Computed values

Formula & Symmetry & Method & Result \\
\hline
AlEr$_3$C & Pm-3m, No. 221 & HSE & intrinsic S at T = 300 K (DOS scattering model) 15 μV/K; intrinsic S at T = 600 K (DOS scattering model) 9 μV/K; intrinsic S at T = 900 K (DOS scattering model) -3 μV/K \\
GaNiV$_4$ & Cmmm, No. 65 & HSE & calculated band gap 0.00 eV \\